Compound; Symmetry; Case; Functional; Sommerfeld parameter γ [mJ/(mol K²)]; measured
Fe; Fm-3m; [111] axis strained uniaxially by +1%; PBEsol+DMFT; 7.336; unstrained Fe (Im-3m): Sommerfeld coefficient = 4.78 mJ/(mol K²)